{"formula": "GaN with an a-Si0.8Ta0.2O1.28N0.55 overlayer", "xc": "r2SCAN with hybrid band edges", "remark": "a learned potential made the glass; this method failed a lab check: barrier for electrons", "conduction band offset (CBO, barrier for electrons) [eV]": 1.93}
{"formula": "PtTcP8F24", "sg": "P-43m", "xc": "r2SCAN", "crystallographic density Dx [g/cc]": 2.86, "decomposition energy ΔEd (compound minus competing phases) [meV/atom]": 78, "atomization energy per atom [eV/atom]": 4.14}
{"formula": "CoNi5", "sg": "P-62m", "case": "-1% biaxial strain in the (0001) plane", "xc": "PBEsol", "V/N [Å³/atom]": 10.3}
{"formula": "ZrCo2Ga5", "sg": "I4/mmm", "xc": "r2SCAN", "lightness in the CIE L*a*b* color space": 76, "CIELAB a*": -1, "CIE 1976 b* coordinate": 2, "CIELAB chroma": 2}
{"formula": "FeB4", "sg": "Immm", "xc": "PBEsol+DMFT", "largest paramagnetic-state d-shell local moment at long times [μ_B]": 0.000, "maximum equal-time d-shell moment [μ_B]": 1.566, "ratio of the quasiparticle effective mass to the band mass": 1.089}
{"formula": "MgCd4Se2Te3", "sg": "I-4m2", "xc": "SevenNet-0 (machine-learned potential)", "wavenumber of the lowest-lying optical phonon at the Brillouin zone centre (negative if imaginary) [cm^-1]": 28.49}
{"formula": "C4H10CdN6OS2", "sg": "P2/c", "xc": "r2SCAN+rVV10", "splitting of the top two valence bands [eV]": 0.00}
{"formula": "BiSnBS4", "sg": "P21", "case": "substitutional zirconium on the bismuth site", "xc": "r2SCAN+rVV10 with HSE06 band edges", "number of singly occupied orbitals in the +1 charge state": 0.00, "number of singly occupied orbitals in the 0 charge state": 1, "number of singly occupied orbitals in the -2 charge state": 1, "number of singly occupied orbitals in the -3 charge state": 0.00}